{"formula": "ZnPb2S3", "sg": "No. 71", "xc": "r2SCAN", "energy of formation [eV per atom]": -0.62}
{"formula": "C2H20CdN6O12S2", "sg": "No. 2", "xc": "HSE06", "computed band gap [eV]": 6.21}
{"formula": "V5Se4S4", "sg": "No. 12", "xc": "r2SCAN shifted to the HSE06 gap", "refractive index at 589 nm (at 27° from c)": 2.49, "refractive index at 589 nm (at 16° from a)": 3.25, "refractive index at 589 nm (along b)": 3.83}
{"formula": "Hf3Ti2Ga3", "sg": "No. 193", "xc": "r2SCAN", "sizes of spin moments (with spin-orbit coupling, Ti) [μB]": 0.56, "net spin moment (with spin-orbit coupling) [μB per formula unit]": 1.63}